r2SCAN with HSE06 band edges predicts that F on O's site in Sr6TiO8 (Fm-3m) (site 24e at 0.2 0 0) (remark: further charges may be stable; Its formation energy is below zero at every Fermi level, so either the crystal takes up this defect in bulk, or a competing phase that would limit it isn't listed) has an emission FWHM at 300 K for hole capture in charge state 0 of 0.66 eV.
r2SCAN with HSE06 band edges predicts that a N vacancy (VN) in monoclinic ordered Ga0.25Al0.75N (Pm) (Wyckoff site 1a, x = 0.88, y = 0, z = 0.34) (remark: further charges may be stable) has an emission FWHM at 300 K for hole capture in charge state 0 of 0.57 eV.